DFT results

Compound & Space group & Case & Theory & Remark & Result \\
\hline
LaYO$_{2}$Se & P2$_{1}$/m, no. 11 & electron carriers & r2SCAN + SOC & - & maximum PF/τ at 300 K 7.7 ×10¹⁰ W/(m K² s); maximum PF/τ at 600 K 22 ×10¹⁰ W/(m K² s); maximum PF/τ at 900 K 33 ×10¹⁰ W/(m K² s) \\
Ti$_{2}$Ni$_{3}$Si$_{4}$ & P$\bar{3}$m1, no. 164 & - & MACE-MPA-0 (machine-learned potential) & - & elastic stiffness constant C$_{44}$ 33.30 GPa; Voigt-Reuss-Hill Poisson ratio ν$_{VRH}$ 0.359; longitudinal acoustic velocity (polycrystalline average) 6.153 km s⁻¹; S-wave velocity of the polycrystalline material 2.884 km s⁻¹; Θ$_{D}$ (elastic) 398.1 K \\
TlCr$_{3}$O$_{8}$ & P$\bar{3}$, no. 147 & - & hybrid DFT (HSE06) & - & calculated E$_{g}$^dir 3.17 eV; calculated band gap in the presence of spin-orbit coupling 3.04 eV \\
Y6RuSn2 & P-62m & - & DFT (r2SCAN) & - & Y-4d N(E$_{F}$) per eV per Y atom 0.48; Ru-4d N(E$_{F}$) per eV per Ru atom 0.31; Sn-5s N(E$_{F}$) per eV per Sn atom 0.009; Sn-5p N(E$_{F}$) per eV per Sn atom 0.11 \\
Ti$_{2}$SnO$_{5}$ & C2/c, no. 15 & - & r2SCAN+rVV10 & - & magnetization M 0.00 μB per atom \\
ZnCo$_{2}$Se$_{4}$ & Fd$\bar{3}$m, no. 227 & electron carriers & r2SCAN + SOC & The undoped crystal's own electrons and holes change the coefficient by 10 μV/K or more up to 10¹⁸ per cm³ at 300 K, up to 10¹⁹ at 600 K and up to 10²⁰ at 900 K, and the second set's often at heavier doping and lower temperature too. Those values hang on the gap, and on giving electrons and holes the same relaxation time. r2SCAN usually makes a gap too narrow. HSE06 gives these bands a gap of 0.91 eV & maximum power factor per unit relaxation time (PF/τ) for Seebeck magnitudes ≥ 100 μV/K at 300 K 25 ×10¹⁰ W/(m K² s) \\
Zr$_{6}$Ru$_{5}$Zn & Immm, no. 71 & - & DFT (r2SCAN) & - & plasma frequency ω$_{p}$ 3.17 eV; √⟨v_F²⟩ 4.39 ×10⁵ m/s; bulk resistivity × electron mean free path 23.9 ×10⁻¹⁶ Ω m²; smallest principal plasma frequency 2.98 eV; maximum plasma frequency 3.45 eV; ρλ product along the best axis 20.6 ×10⁻¹⁶ Ω m² \\
Na$_{2}$HgMnCl$_{6}$ & R3, no. 146 & in the ferromagnetic phase & M08-SO & - & magnetization M 0.50 μB per atom \\
Ga$_{2}$B$_{2}$P$_{3}$Sb & R3m, no. 160 & biaxial ε$_{∥}$ = +1.5%, (0001) plane & DFT (r2SCAN) & - & hole conductivity effective mass (directional harmonic mean) 0.224 mₑ; ΔE vs. the undeformed cell 5.557 meV atom⁻¹; ⟨σ$_{∥}$⟩ (tension positive) 3.338 GPa \\
Y6Rh5Ag & Immm & - & DFT (r2SCAN) & - & atomic volume 20.5 Å^3/atom \\
GaAl$_{2}$N$_{3}$ & I4/mmm, no. 139 & - & PET-MAD-S 1.6 (machine-learned potential) & - & atomic volume 8.6 Å^3/atom \\
Cu$_{2}$Al$_{2}$TeSe$_{3}$ & C2, no. 5 & - & DFT (r2SCAN) & - & Pugh ratio (K/G) 2.21; longitudinal sound velocity v$_{L}$ 4.66 km s⁻¹; transverse sound velocity 2.48 km s⁻¹; Debye-averaged speed of sound 2.77 km s⁻¹; T$_{Debye}$ 290 K; minimum lattice contribution to the thermal conductivity 0.66 W m-1 K-1 \\